DFT results

With r2SCAN+DMFT at 600 K with a fixed double counting, we obtain for MnNiAs (space group P-62m, hexagonal) a change in resistivity ρ on lowering the assumed scattering rate from Γ to Γ/10 of 1 %, a thermoelectric power factor S²σ of the paramagnetic phase at 600 K from DMFT of 0.0 μW/(cm K²) and a paramagnetic-state electron thermal conductivity at 600 K from dynamical mean-field theory of 7.0 W/mK.